Calculated properties

| Compound | Symmetry | Method | Remark | K/G | Longitudinal sound velocity [km/s] | vt [km/s] | vm [km/s] | Debye temperature θD [K] | Amorphous limit of the lattice thermal conductivity [W/m·K] |
|---|---|---|---|---|---|---|---|---|---|
| HgAsP | P1 | r2SCAN | - | 2.02 | 2.75 | 1.50 | 1.68 | 173 | 0.38 |
| monoclinic HfTi3Si4 | Pm, monoclinic | r2SCAN | metallic, and in good metals electrons carry most of the heat | 1.50 | 7.06 | 4.20 | 4.65 | 557 | 1.4 |
| triclinic Bi2MnFeO6 | P1, triclinic | r2SCAN+U | - | 1.95 | 4.53 | 2.50 | 2.79 | 357 | 0.98 |
| tetragonal Sc2Fe | I4/mmm, tetragonal | r2SCAN | metallic, and in good metals electrons carry most of the heat | 1.60 | 5.45 | 3.18 | 3.53 | 396 | 0.94 |
| trigonal Sr5Ta4O15 | P-3m1, trigonal | r2SCAN | - | 2.17 | 5.51 | 2.94 | 3.29 | 413 | 1.1 |
| tetragonal VCrMn2 | P4/mmm, tetragonal | r2SCAN | metallic, and in good metals electrons carry most of the heat | 1.12 | 5.72 | 3.65 | 4.01 | 497 | 1.3 |
| rhombohedral CdGa4Bi4S | R3m, rhombohedral | r2SCAN+rVV10 | metallic, and in good metals electrons carry most of the heat | 2.01 | 3.36 | 1.84 | 2.05 | 196 | 0.40 |
| trigonal Ba3Pd4Zn2In2 | P-3m1, trigonal | r2SCAN | metallic, and in good metals electrons carry most of the heat | 3.40 | 3.11 | 1.43 | 1.61 | 160 | 0.37 |